With PBEsol, we obtain for rhombohedral Ni2Se3 (R-3c, no. 167) a conventional cell volume (hexagonal axes, 30 atoms) of 501.4 Å³.
Calculations on monoclinic Cr3O4(OH)2 (Cm, no. 8) with r2SCAN yield a unit-cell volume (22 atoms) of 208.8 Å³ and a volume per atom of 9.490 Å³.
With PBEsol, we obtain for AgHg2GaSe2S2 (Fmm2) a unit-cell volume (Z = 4) of 794.1 Å³.
Calculations on orthorhombic LiBi3O8 (Immm, no. 71) with r2SCAN+rVV10 yield a volume of the conventional unit cell (24 atoms) of 308.2 Å³.
Calculations on trigonal BaRhBiO6 (P312, no. 149) with PBEsol yield a conventional cell volume (Z = 1) of 145.6 Å³ and a volume per atom of 16.17 Å³.
With r2SCAN+D4, we obtain for tetragonal YSbTe2 (P4/mmm, no. 123) a cell volume V (4 atoms) of 123.2 Å³.
With HSE06, we obtain for rhombohedral HgZn4Se2Te3 (R3m, no. 160) a volume of the conventional unit cell (hexagonal axes) of 835.4 Å³ and a number of formula units Z of 3.
Calculations on monoclinic Y2IrGa6 (C2/m, no. 12) with r2SCAN yield a unit-cell volume of 330.7 Å³, a number of formula units Z of 2 and a volume per atom of 18.37 Å³.
With PBEsol+D3, we obtain for CaSrSeTe (R3m) a cell volume (hexagonal axes) of 358.3 Å³ and a number of formula units Z of 3.
Calculations on Hf4GaSi (I422) with BEEF-vdW yield a volume of the unit cell (12 atoms) of 231.2 Å³.
Calculations on monoclinic HgZn4Se3Te2 (C2, no. 5) with HSE06 yield a volume of the unit cell (20 atoms) of 530.9 Å³ and a volume per atom of 26.55 Å³.
With PBEsol, we obtain for orthorhombic Nb2CoTa5 (Imm2, no. 44) a unit cell volume (Z = 2) of 266.5 Å³.
Calculations on trigonal VMn3Ge2C2 (P3m1, no. 156) with PBEsol yield a volume of the unit cell (Z = 1) of 87.24 Å³.
Calculations on cubic TiCo3 (Fm-3m, no. 225) with r2SCAN yield a unit cell volume (16 atoms) of 193.2 Å³.
With PBEsol, we obtain for monoclinic Co6Ir4Zn2Ga7Al (C2/m, no. 12) a unit cell volume of 988.8 Å³ and a number of formula units Z of 4.
With r2SCAN, we obtain for tetragonal LiCu2TaS4 (P-42m, no. 111) a unit cell volume (8 atoms) of 182.7 Å³.
With r2SCAN, we obtain for monoclinic Cu2SbTe (P21/c, no. 14) a unit cell volume of 380.5 Å³, a number of atoms in the cell of 16 and a volume per atom of 23.78 Å³.
With r2SCAN, we obtain for orthorhombic Y3CuAg (Cmcm, no. 63) a conventional cell volume of 492.2 Å³, a number of atoms in the cell of 20 and a volume per atom of 24.61 Å³.
With PBEsol, we obtain for TiVSi4 (Amm2) a unit-cell volume (12 atoms) of 161.5 Å³ and a volume per atom of 13.46 Å³.
With PBEsol, we obtain for orthorhombic Cr2B a cell volume V (48 atoms) of 438.2 Å³ and a volume per atom of 9.130 Å³.
Calculations on monoclinic Nb6Mo (C2/m, no. 12) with r2SCAN yield a unit cell volume (14 atoms) of 246.8 Å³.
Calculations on Cs5Th10Ga24 (Pmm2) with r2SCAN+rVV10 yield a cell volume V of 1145 Å³ and a number of formula units Z of 1.
Calculations on tetragonal Ta2TcB2 (P4/mbm, no. 127) with r2SCAN yield a unit-cell volume (Z = 2) of 118.3 Å³.
With PET-OMAD-S (machine-learned potential), we obtain for cubic In4P3Te (Pm-3m, no. 221) a volume of the unit cell of 181.2 Å³ and a number of formula units Z of 1.